Simulation summary

PET-OMat-S (machine-learned potential) predicts that MnIrPt$_4$Al$_2$ [R$\bar{3}$m] has a volume of the unit cell (hexagonal axes, 24 atoms) of 361.1 Å³. DFT-PBEsol gives Ti5Ir6Zn [Immm] a conventional cell volume (24 atoms) of 345.4 Å³ and a volume per atom of 14.39 Å³. rev-vdW-DF2 predicts that Bi$_2$Te$_3$SeCl$_8$ [P1] has a volume of the unit cell of 438.4 Å³, a number of atoms in the cell of 14 and a volume per atom of 31.31 Å³. DFT-PBEsol predicts that BaSr$_2$Bi$_2$O$_6$ [I4/mmm] has a volume of the unit cell of 398.5 Å³ and a number of atoms in the cell of 22. DFT (LDA) gives NaBi$_2$ [Fd$\bar{3}$m] a unit cell volume (24 atoms) of 791.6 Å³. DFT-PBE gives NiW [R$\bar{3}$m] a unit cell volume (hexagonal axes, 6 atoms) of 83.24 Å³. DFT-HSE06 predicts that CaPd$_3$Ti$_4$O$_{12}$ [Im$\bar{3}$] has a unit cell volume of 416.4 Å³, a number of formula units Z of 2 and a volume per atom of 10.41 Å³. HSE06+D3 predicts that BNH$_5$F [Cmc2$_1$] (remark: doubtful: two programs disagree under rev-vdW-DF2) has a unit-cell volume (Z = 4) of 259.6 Å³. DFT (LDA) gives Ca$_2$Ag$_3$Au$_3$Ga$_4$ [Imm2] a volume of the conventional unit cell of 442.2 Å³ and a number of formula units Z of 2. DFT-PBEsol gives In4SbAs3 [P-43m] a volume of the conventional unit cell (8 atoms) of 238.6 Å³. SevenNet-0 (machine-learned potential) predicts that phase III nitrate of potash has a unit-cell volume (hexagonal axes) of 245.7 Å³, a number of formula units Z of 3 and a volume per atom of 16.38 Å³. DFT-r2SCAN predicts that HgBeSe$_2$ [I$\bar{4}$2d] has a unit cell volume of 357.8 Å³ and a number of formula units Z of 4. PET-OMAD-S (machine-learned potential) gives AuGa [Pnma] a conventional cell volume of 138.6 Å³ and a number of atoms in the cell of 8. DFT-r2SCAN predicts that MgI$_2$O$_8$ [C2/c] has a volume of the conventional unit cell of 545.6 Å³ and a number of formula units Z of 4. vdW-DF2 predicts that ordered Mg$_{0.25}$Zn$_{0.75}$Se$_{0.5}$Te$_{0.5}$ [P3m1] has a cell volume V (8 atoms) of 238.5 Å³. PBE+SOC gives rock-salt yttrium monoarsenide [Fm$\bar{3}$m] a cell volume of 197.7 Å³ and a number of formula units Z of 4. r2SCAN+D3 gives K$_2$EuSiSe$_5$ [P2$_1$/c] a unit-cell volume of 1000 Å³ and a number of formula units Z of 4. DFT-PBE gives L11 NiCu a unit-cell volume (hexagonal axes) of 68.13 Å³ and a number of atoms in the cell of 6. PET-MAD-S 1.6+D3(BJ) (machine-learned potential) predicts that ordered Ga$_{0.5}$Al$_{0.5}$Se$_{0.875}$S$_{0.125}$ [P3m1] has a conventional cell volume (16 atoms) of 386.7 Å³. DFT-r2SCAN gives WPt$_9$In$_2$ [P4/mmm] a cell volume V (Z = 1) of 190.8 Å³ and a volume per atom of 15.90 Å³. GFN1-xTB (tight binding) gives Bi$_6$TeSe$_5$ [P3m1] a unit cell volume of 328.7 Å³, a number of atoms in the cell of 12 and a volume per atom of 27.39 Å³. DFT-PBEsol predicts that Zr2WVO8 [Cmmm] has a volume of the conventional unit cell (24 atoms) of 283.6 Å³ and a volume per atom of 11.82 Å³. DFT-PBEsol gives ordered ZnSi$_{0.5}$Ge$_{0.5}$P$_{0.5}$As$_{1.5}$ [P1] a unit cell volume of 169.0 Å³, a number of atoms in the cell of 8 and a volume per atom of 21.12 Å³. DFT-PBEsol gives MnGe$_2$ [I4/mcm] a volume of the conventional unit cell of 169.1 Å³ and a number of atoms in the cell of 12. PET-OMat-S (machine-learned potential) gives In$_4$BSb$_5$ [Cm] a unit cell volume (Z = 2) of 641.9 Å³. DFT-r2SCAN predicts that YTa3S6 [R32] has a cell volume V (hexagonal axes, Z = 3) of 597.6 Å³ and a volume per atom of 19.92 Å³. PET-OMat-S+D3(BJ) (machine-learned potential) predicts that Hf2SSe3 [P2/m] has a unit cell volume of 284.2 Å³ and a number of formula units Z of 2. r2SCAN0 predicts that KCN [Pmmn] has a unit-cell volume of 134.8 Å³ and a number of formula units Z of 2. SOGGA11 predicts that RbMgH2F [P4/mmm] has a volume of the unit cell (Z = 1) of 81.84 Å³. DFT-r2SCAN predicts that TiCoNi$_2$ [P4/mmm] has a volume of the unit cell (Z = 1) of 45.52 Å³. SevenNet-0 (machine-learned potential) gives Ru3Co2Ga5 [R-3m] a unit-cell volume (hexagonal axes) of 398.5 Å³ and a number of atoms in the cell of 30. optB86b-vdW+U predicts that Mg$_2$SSe [R3m] has a unit cell volume (hexagonal axes) of 294.0 Å³ and a number of formula units Z of 3.